Calculated properties

Q: What does PET-MAD, anharmonic (SCPH), on a structure that the potential relaxed and DFT didn't give for YGa3B4O12 in R32 (temperature: 300)?
A: The σ^A (300 K, SCPH, MLIP, no zero-point motion) is 0.19.